Calculated properties

At the r2SCAN meta-GGA level, Cs2K4Pd3C6 [No. 20] shows a magnetic moment of 0.00 μB per formula unit.

According to r2SCAN+rVV10, LuTeBr [Pmmn] has a net magnetic moment of 0.00 μB per formula unit.

At the r2SCAN meta-GGA level, FeAlO3 [No. 148] shows a net moment of 0.00 μB/formula unit.

According to r2SCAN meta-GGA, Ta4VSb11O32 [P1] has a magnetic moment of 0.00 μB/formula unit.

According to r2SCANh, Mg2VN3 [No. 36] has a total magnetic moment per formula unit of 0.00 μ_B.

According to HSE06 hybrid DFT, MgMnCu4Si2S8 [No. 6] (remark: another spin order may be lower) has a net moment of 5.00 μB/formula unit.

At the r2SCAN meta-GGA level, Nb7O8 [Cmmm] shows a total spin moment of 0.00 μB per formula unit.

According to r2SCAN+U, Fe2ZrF8 [No. 12] has a total spin moment of 0.00 μB/formula unit.

According to r2SCAN meta-GGA, MnFe2Co2 [No. 69] (remark: another spin order may be lower) has a magnetic moment of 11.95 μB per formula unit.

According to r2SCAN+rVV10, La5Zn3P3O5Br2 [P4/nmm] has a net moment of 0.00 μB/formula unit.

At the r2SCAN meta-GGA level, AlB2-type NbB2 [P6/mmm] shows a total magnetic moment per formula unit of 0.00 μ_B.

According to r2SCAN meta-GGA, Sr2Pd2In [No. 15] has a magnetic moment per formula unit of 0.00 μB.